First-principles data

Compound; Space group; Functional; Unit cell volume (Z = 4) [Å³]; Volume per atom [Å³]
ZnAu2Hf; Fm-3m, #225; r2SCAN; 279.5; 17.47